First-principles data

According to DFT-r2SCAN, the (10-10) surface of CaCu5-type YFe5 [P6/mmm] (ending in Fe over 2 Fe) has a work function Φ of 4.11 eV.